{"formula": "WRu3", "sg": "#187", "case": "calculated at 300 K", "xc": "r²SCAN", "remark": "metallic, and in good metals electrons carry most of the heat; the lattice part leaves out scattering by electrons, so may be too high", "electronic contribution to the thermal conductivity at 300 K (Wiedemann–Franz law) [W/mK]": 40, "lattice component of thermal conductivity (κl) [W/mK]": 18, "phonon thermal conductivity of the isotopically pure crystal [W/mK]": 22, "phonon thermal conductivity κph in grains of size 100 nm [W/mK]": 13, "lattice thermal diffusivity (D_lat) [mm²/s]": 6.5, "isochoric heat capacity per unit volume [MJ/(m³ K)]": 2.77, "heat-capacity-weighted relative anharmonic linewidth (% of phonon frequency)": 0.40}